First-principles data

When Ta on Hf's site next to Y on Hf's site in HfO2 in Pca21 is calculated with PBE0, the charge-state transition level (0/1+) referenced to the VBM is 0.82 eV and the acceptor ionization energy (1-/0) is 5.20 eV.
When Cl on O's site in PrBO3 in Pnma (site 4c at 0.1 0.25 0.57) is calculated with r2SCAN with HSE06 band edges (remark: 4f levels left out), the charge-state transition level (1-/1+) referenced to the VBM is 4.39 eV and the charge-state transition level (1-/1+) under the CBM is 1.95 eV.
When an oxygen monovacancy ($\mathrm{V_{O}}$) in N-wollastonite (YSiO$_2$N) in C2/c, No. 15 (8f site at (0.14, 0.15, 0.2)) is calculated with DD-RSH-CAM (remark: By its imaginary polar vibration the perfect crystal would distort at 0 K, and these numbers are for the undistorted form), the charge-state transition level (1+/2+) referenced to the VBM is 3.55 eV, the charge-state transition level (1+/2+) under the CBM is 3.56 eV, the charge-state transition level (0/1+) referenced to the VBM is 3.73 eV and the donor ionization energy (0/1+) is 3.38 eV.
We ran HSE06 on S on P's site in wurtzite InP in P63mc and found that its charge-state transition level (0/1+) referenced to the VBM is 1.48 eV and its donor ionization energy (0/1+) is 0.00 eV. Experimentally, InP (F-43m) has a defect level below the conduction band of 7 meV, or 0.007 eV (for S, donor).